DFT results

| formula | space group | theory | result |
|---|---|---|---|
| Rb4SiCN4 | C2/m | PBEsol | volume of the conventional unit cell (Z = 2) 445.6 Å³ |
| NiPt3Sn | Pnma | r²SCAN | unit cell volume 307.8 Å³; number of formula units Z 4 |
| KLaO$_2$ | R$\bar{3}$m | r2SCANh | unit-cell volume (hexagonal axes) 222.4 Å³; number of atoms in the cell 12; volume per atom 18.53 Å³ |
| IrRh2Co4 | C2/m | MACE-MPA-0 (machine-learned potential) | unit-cell volume 177.0 Å³; number of formula units Z 2 |